Computed values

[r2SCAN + spin-orbit coupling] PaO2Cl (Cmcm, #63): SOC-induced valence-band spin splitting = 0.00 meV, valence-band spin-splitting constant = 0.00 eV Å, conduction-electron spin splitting = 0.00 meV, conduction-band spin-splitting constant α = 0.00 eV Å
[r2SCAN + spin-orbit coupling] Pb2Cd(BO3)2 (C2/m, #12): SOC-induced valence-band spin splitting = 0.00 meV, valence-band spin-splitting constant = 0.00 eV Å, conduction-electron spin splitting = 0.00 meV, conduction-band spin-splitting constant α = 0.00 eV Å
[r2SCAN + spin-orbit coupling] InHfNbO6 (P-31c, #163): SOC-induced valence-band spin splitting = 0.00 meV, valence-band spin-splitting constant = 0.00 eV Å, conduction-electron spin splitting = 0.00 meV, conduction-band spin-splitting constant α = 0.00 eV Å
[r2SCAN + spin-orbit coupling] SbAsO4 (P21/m, #11): SOC-induced valence-band spin splitting = 0.00 meV, valence-band spin-splitting constant = 0.00 eV Å, conduction-electron spin splitting = 0.00 meV, conduction-band spin-splitting constant α = 0.00 eV Å
[r2SCAN + spin-orbit coupling] Li4TcH5 (I4/m, #87): SOC-induced valence-band spin splitting = 0.00 meV, valence-band spin-splitting constant = 0.00 eV Å, conduction-electron spin splitting = 0.00 meV, conduction-band spin-splitting constant α = 0.00 eV Å
[r2SCAN + spin-orbit coupling] Au2GaAlSe4 (I-4, #82): SOC-induced valence-band spin splitting = 0.00 meV, valence-band spin-splitting constant = 0.06 eV Å, conduction-electron spin splitting = 5 meV, conduction-band spin-splitting constant α = 0.62 eV Å
[r2SCAN + spin-orbit coupling] CsCdScO3 (Cmcm): SOC-induced valence-band spin splitting = 0.00 meV, valence-band spin-splitting constant = 0.00 eV Å, conduction-electron spin splitting = 0.00 meV, conduction-band spin-splitting constant α = 0.00 eV Å
[r2SCAN + spin-orbit coupling] CsTl2AgBr4 (Cmcm, #63): SOC-induced valence-band spin splitting = 0.00 meV, valence-band spin-splitting constant = 0.00 eV Å, conduction-electron spin splitting = 0.00 meV, conduction-band spin-splitting constant α = 0.00 eV Å
[r2SCAN + spin-orbit coupling] HgGaCl4 (P-1, #2): SOC-induced valence-band spin splitting = 0.00 meV, valence-band spin-splitting constant = 0.00 eV Å, conduction-electron spin splitting = 0.00 meV, conduction-band spin-splitting constant α = 0.00 eV Å
[r2SCAN + spin-orbit coupling] InAlF6 (C2/m): SOC-induced valence-band spin splitting = 0.00 meV, valence-band spin-splitting constant = 0.00 eV Å, conduction-electron spin splitting = 0.00 meV, conduction-band spin-splitting constant α = 0.00 eV Å
[r2SCAN + spin-orbit coupling] LaNI (C2/m, #12): SOC-induced valence-band spin splitting = 0.00 meV, valence-band spin-splitting constant = 0.00 eV Å, conduction-electron spin splitting = 0.00 meV, conduction-band spin-splitting constant α = 0.00 eV Å
[r2SCAN + spin-orbit coupling] Pb3Zn3PoO6(PO4)2 (P321, #150): SOC-induced valence-band spin splitting = 28 meV, conduction-electron spin splitting = 1 meV
[r2SCAN + spin-orbit coupling] KLiAgPS4 (I-4, #82): SOC-induced valence-band spin splitting = 0.00 meV, valence-band spin-splitting constant = 0.05 eV Å, conduction-electron spin splitting = 0.00 meV
[r2SCAN + spin-orbit coupling] Li6Ti2O7 (P-1, #2): SOC-induced valence-band spin splitting = 0.00 meV, valence-band spin-splitting constant = 0.00 eV Å, conduction-electron spin splitting = 0.00 meV, conduction-band spin-splitting constant α = 0.00 eV Å
[r2SCAN + spin-orbit coupling] Cs4AgI2Cl (P2/m, #10): SOC-induced valence-band spin splitting = 0.00 meV, valence-band spin-splitting constant = 0.00 eV Å, conduction-electron spin splitting = 0.00 meV, conduction-band spin-splitting constant α = 0.00 eV Å
[r2SCAN + spin-orbit coupling] larnite (C2S): SOC-induced valence-band spin splitting = 0.00 meV, valence-band spin-splitting constant = 0.00 eV Å, conduction-electron spin splitting = 0.00 meV, conduction-band spin-splitting constant α = 0.00 eV Å